Calculated properties

DFT (PBEsol) run on Sn4N5 (space group C2/m, monoclinic) finished: density of electronic states g(E) within roughly 0.2 eV on either side of the Fermi level = 0.192 states/eV per atom